Within r2SCAN meta-GGA, Ta<sub>2</sub>Ir<sub>2</sub>SnGe (Pm) is found to have a volume of the unit cell (24 atoms) of 452.2 Å³.
Within optPBE-vdW, Na<sub>2</sub>HgSiS<sub>4</sub> (I-42m) is found to have a volume of the unit cell of 400.6 Å³ and a number of formula units Z of 2.